AlInTe₃ (space group P2₁/m)
functional: HSE06 hybrid DFT
unit-cell volume: 380.3 Å³
number of atoms in the cell: 10